Simulation summary

GW (G0W0 from r²SCAN) predicts that SrAl2S4 (I422) has a calculated minimum direct band gap of 5.802 eV.
rVV10 predicts that a nanosheet of Mo5S7SeTe2 (Cm) (layer number N = 1) has a calculated minimum direct band gap of 1.453 eV.